DFT results

## CaMnO3 (space group R-3, no. 148)
PET-OMat-S (machine-learned potential) results
unit cell volume (hexagonal axes, 30 atoms): 360.4 Å³

## CdZn4SSe4 (space group Imm2, no. 44)
Stillinger-Weber (force field) results
unit cell volume: 463.0 Å³
number of formula units Z: 2

## RbIr4Sb12 (space group Im-3, no. 204)
DFT (r2SCAN) results
unit cell volume (Z = 2): 834.7 Å³

## Tl2MgBr4 (space group Cmmm, no. 65)
r2SCAN+rVV10 results
unit cell volume: 521.5 Å³
number of atoms in the cell: 14

## Al4B3As7 (space group Imm2)
DFT-PBEsol results
unit cell volume: 520.5 Å³
number of atoms in the cell: 28

## YFeO3 (space group R-3c)
DFT-PBEsol results
remark: doubtful
unit cell volume (hexagonal axes, 30 atoms): 312.3 Å³

## rock-salt AgCl (space group Fm-3m)
MACE-MPA-0 (machine-learned potential) results
unit cell volume (Z = 4): 178.1 Å³

## Cs4HfZrI7Br5 (space group P1)
PET-OMat-S+D3(BJ) (machine-learned potential) results
unit cell volume: 731.5 Å³
number of formula units Z: 1

## ZrPdSi (space group Pnma)
HISS results
unit cell volume (Z = 4): 194.6 Å³

## NbRe (space group Cmmm)
MACE-MPA-0 (machine-learned potential) results
unit cell volume (4 atoms): 65.02 Å³

## tetragonal InTe
DFT (LDA) results
unit cell volume (16 atoms): 481.8 Å³

## Al6AsN5 (space group P31m, no. 157)
PBEsol0 results
unit cell volume: 140.3 Å³
number of formula units Z: 1

## Ga2TaNbO8 (space group P2, no. 3)
HSEsol+SOC results
unit cell volume: 124.1 Å³
number of formula units Z: 1

## CsNaS (space group P4/nmm)
DFT (r2SCAN) results
unit cell volume (6 atoms): 181.2 Å³

## Ca4AlGa3O10 (space group Fmm2, no. 42)
SevenNet-l3i5 (machine-learned potential) results
unit cell volume: 901.6 Å³
number of formula units Z: 4

## SrCu2GeSb2 (space group P-3m1, no. 164)
DFT-PBEsol results
unit cell volume: 131.0 Å³
number of formula units Z: 1

## ClF (space group P2_1/c, no. 14)
r2SCAN+D3(BJ) results
remark: doubtful
unit cell volume (8 atoms): 147.3 Å³

## AlSe (space group R-3m)
vdW-DF3-opt2 results
unit cell volume (hexagonal axes, Z = 6): 299.6 Å³

## FePd3Al4 (space group P4/mmm, no. 123)
SOGGA results
unit cell volume: 106.4 Å³
number of atoms in the cell: 8

## Sc3TiPd4 (space group Fmmm, no. 69)
PET-OMat-S (machine-learned potential) results
unit cell volume (32 atoms): 567.4 Å³

## Cs2GeCl2At2 (space group I4/mmm, no. 139)
PET-MAD-S 1.6 (machine-learned potential) results
unit cell volume (14 atoms): 573.5 Å³

## AgZn4 (space group C2/m, no. 12)
r2SCAN+D4 results
unit cell volume: 145.5 Å³
number of atoms in the cell: 10

## Fr2Li3I2Br3 (space group C2/m, no. 12)
DFT (r2SCAN) results
unit cell volume: 713.9 Å³
number of atoms in the cell: 20
volume per atom: 35.70 Å³

## In2AlGaS6 (space group R3, no. 146)
MACE-MPA-0 (machine-learned potential) results
unit cell volume (hexagonal axes): 610.1 Å³
number of atoms in the cell: 30
volume per atom: 20.34 Å³

## hexagonal Nb5Si3
DFT (r2SCAN) results
unit cell volume (16 atoms): 259.7 Å³
volume per atom: 16.23 Å³

## C16H12K2O6 (space group P2_1/c, no. 14)
r2SCAN+rVV10 results
unit cell volume (Z = 2): 754.6 Å³
volume per atom: 10.48 Å³

## Ca2ZnSi3N6 (space group P1, no. 1)
DFT-PBE results
unit cell volume: 142.6 Å³
number of atoms in the cell: 12

## NbW3 (space group P4/mmm, no. 123)
DFT (r2SCAN) results
unit cell volume: 65.40 Å³
number of atoms in the cell: 4
volume per atom: 16.35 Å³

## Fr2Cu2TiTe4 (space group C222, no. 21)
mBEEF results
unit cell volume (Z = 2): 618.9 Å³

## Al3InAsSb3 (space group Cm)
DFT (r2SCAN) results
unit cell volume (16 atoms): 464.2 Å³

## PbSnSe2 (space group R-3m)
r2SCAN+SOC results
unit cell volume (hexagonal axes): 338.5 Å³
number of atoms in the cell: 12
volume per atom: 28.21 Å³

## Li2W2O7 (space group Imm2, no. 44)
DFT-PBE results
unit cell volume (Z = 2): 777.3 Å³